Computed values

At the SevenNet-0 (machine-learned potential) level, CrMoN2 [Pmm2] shows a lowest optical phonon at the zone centre (negative if imaginary) of 127.4 cm⁻¹.
At the MEAM (force field) level, B2 MgY [Pm-3m] (+2.4% uniaxial strain along [110], other dimensions held) shows a lowest optical phonon at the zone centre (negative if imaginary) of 144.8 cm⁻¹.